CuGaTeSe (Cc), negative charge carriers (e⁻) / r2SCAN with spin–orbit coupling (remark: The undoped crystal's own electrons and holes change the coefficient by 10 μV/K or more up to 10¹⁸ per cm³ at 900 K, and the second set's often at heavier doping and lower temperature too. Those values hang on the gap, and on giving electrons and holes the same relaxation time. r2SCAN usually makes a gap too narrow. HSE06 gives these bands a gap of 1.26 eV) / Seebeck coefficient at 600 K and a carrier concentration of 1e+18 cm⁻³ -284 uV/K / Seebeck coefficient at 600 K and a carrier concentration of 1e+19 cm⁻³ -134 uV/K / Seebeck coefficient at 600 K and a carrier concentration of 1e+20 cm⁻³ -104 uV/K